DFT results

| compound | space group | system | method | remark | result | observed |
|---|---|---|---|---|---|---|
| MoRu6Co3 | P3m1 | +3% biaxial strain in the (10-10) plane | GGA-PBEsol | - | V/N 13.2 Å3/atom | - |
| Sc3In3Ga2N8 | P2/m | -1.2% biaxial strain in the (010) plane | r²SCAN | without LO-TO splitting | highest phonon wavenumber at q = 0 (without LO–TO splitting) 663 cm-1 | - |
| Rb3As (trirubidium arsenide) | P63/mmc, #194 | hole-type charge carriers | r²SCAN + spin-orbit coupling | The undoped crystal's own electrons and holes change the coefficient by 10 μV/K or more up to 10¹⁹ per cm³ at 300 K, up to 10²⁰ at 600 K and up to 10²¹ at 900 K, and the second set's often at heavier doping and lower temperature too. Those values, of which some even have their sign reversed, hang on the gap, and on giving electrons and holes the same relaxation time. r2SCAN usually makes a gap too narrow. HSE06 gives these bands a gap of 0.39 eV | Seebeck coefficient at 300 K and a carrier concentration of 1e+18 cm⁻³ -109 uV/K; Seebeck coefficient at 300 K and a carrier concentration of 1e+19 cm⁻³ 458 uV/K; Seebeck coefficient at 300 K and a carrier concentration of 1e+20 cm⁻³ 310 uV/K; Seebeck coefficient at 300 K and a carrier concentration of 1e+21 cm⁻³ 134 uV/K | - |
| RuNiCuAl3 | P3m1, #156 | neutral Ni-on-Ru antisite defect, 36-atom cell, from the pure elements | GGA-PBEsol | - | formation energy E_f -0.25 eV | - |
| ZrO2 glass | - | Gd substitutional on Zr | HSE06 | this method missed its lab check; a learned potential made the glass; only 2 of 6 sites gave a value | σ[ε_vert(-1→0) − E_VBM] over sites 0.03 eV | - |
| Ti2MnPt2CoAl2 | P-4m2 | - | PET-OMat-S (machine-learned potential) | - | elastic constant C44 98.85 GPa; Hill-averaged Poisson ratio 0.315; vL (polycrystal) 5.347 km s⁻¹; polycrystalline transverse sound velocity 2.782 km s⁻¹; θD^el 385.2 K | - |
| Sr6YAl(BO3)6 | R-3, #148 | - | r²SCAN | - | magnetization M 0.00 μ_B/atom | - |
| ScBe2CN | P3m1, #156 | - | r²SCAN | - | formation energy from the elements -0.96 eV/atom | - |
| Sr2MgRh4Ga3 | P-4m2, #115 | - | r²SCAN | - | optical absorption per unit volume of a small spherical particle in water between 400 and 700 nm 20 μm²/μm³; optical absorption per unit volume of a small spherical particle in water between 700 and 1350 nm 5.4 μm²/μm³ | - |
| TiMoSi4 | C2/m, #12 | - | r²SCAN | - | CIELAB lightness 74; a* (CIELAB colour) 0.00; b* coordinate in CIELAB colour space 3; chroma (C*ab) 3 | - |
| YAG (yttrium aluminium garnet) | - | Ti substitutional on Al, site 16a at 0 0 0 | HSE06 | - | charge-state transition level (1+/0) referenced to the VBM 4.10 eV; charge-state transition level (1+/0) under the CBM 2.21 eV; charge-state transition level (0/1-) referenced to the VBM 6.07 eV; charge-state transition level (0/1-) under the CBM 0.24 eV | - |
| hexagonal Li2O2 | P63/mmc | - | r²SCAN | - | occupation n_2p per O atom 4.7; occupied O 2p band center relative to the valence band maximum -3.38 eV | - |
| TlHg3As2Cl3 | Pbcm, #57 | - | r²SCAN+rVV10 shifted to the HSE06 gap | - | computed excess of the optical onset over the energy gap 0.33 eV; photon energy hν at the 10 per micron onset of direct absorption 2.81 eV; α_dir(589 nm) 0.47 per μm; photovoltaic efficiency limit of a 0.5 μm film from direct optical transitions 15.6 % | - |
| MgSiO3 | C2/m | +2.4% biaxial strain in the (001) plane | HSE06+BSE | - | lowest direct exciton binding energy 0.808 eV; energy of the first bright exciton 5.644 eV; index of refraction at 589 nm (excitons included) 1.750 | unstrained MgSiO3 (enstatite (orthorhombic)): refractive index 1.65 (at 589 nm, single value) |
| ZnSnAs2 (101) deposited on ZnGeAs2 (101), coincidence cell 2 | - | - | r²SCAN+rVV10 with HSE06 band edges | not checked against measurements | ΔEv (ZnSnAs2 relative to ZnGeAs2) 0.00 eV; ΔEc (ZnSnAs2 relative to ZnGeAs2) -0.38 eV | - |
| LiBaLuSe3 | Cmcm, #63 | - | r²SCAN+rVV10 | - | effective mass of electrons along the crystallographic a axis 0.28 m₀; me* along b 0.55 m₀; electron effective mass along c 0.77 m₀ | - |
| Rb4Hf4Ge3O16 | Pc, #7 | - | r²SCANh | - | V/N 20.1 Å3/atom | - |
| Ti2TaO3 | P-62m | - | r²SCAN | - | formation energy from the elements -2.49 eV/atom | - |
| NaLaCdBr6 | P-31c | - | r²SCAN + spin-orbit coupling | - | SOC-induced valence-band spin splitting 0.00 meV; valence-band spin-splitting coefficient α 0.00 eV Å; spin-splitting energy ΔE (CB) 0.00 meV; conduction band spin splitting parameter αc 0.00 eV Å | - |
| Bi2Ti3(PO4)6 | R3, #146 | - | r²SCAN | - | stiffness matrix element C15 0.9 GPa | - |
| Gd2H2IBr3 | P3m1, #156 | - | r²SCAN+rVV10 | - | distance to the convex hull 4 meV/atom; cohesion energy 4.04 eV/atom; density 5.99 g/cm3; heat of formation with spin-orbit effects included -1.641 eV/atom | - |
| monolayer GeS supported on HfN (100) | - | - | r²SCAN+rVV10 | the sheet didn't stay whole | unrelaxed interfacial cleavage energy 1.967 J m-2; interface distance d 2.789 angstrom; work function Φ of the contact 2.281 eV; vacuum level (VL) shift due to the added sheet 1.612 eV | - |
| NbO2 (niobium(IV) oxide) | P2/c, #13 | - | r²SCAN | - | ħω_p 1.53 eV; root-mean-square Fermi velocity 2.56 ×10⁵ m/s; product of electrical resistivity ρ and carrier mean free path λ 55.9 ×10⁻¹⁶ Ω m²; minimum plasma frequency 1.27 eV; max. plasma freq. 1.88 eV; ρλ along the most favorable axis 38.8 ×10⁻¹⁶ Ω m² | - |
| YWN3 | C2/c, #15 | O substitutional on N, site 8f at 0.13 0.24 0.15, in the growth that favours it most | r²SCAN with HSE06 band edges | further charges may be stable | E_form (EF at midgap) 0.25 eV | - |